According to r2SCAN, ZrMoCN [No. 160] (under 3 GPa) has a change in cell volume of -1.037 %.

At the HSE06 level, SrTe₃ [No. 113] (under 2 GPa) shows a change in cell volume of -5.569 %.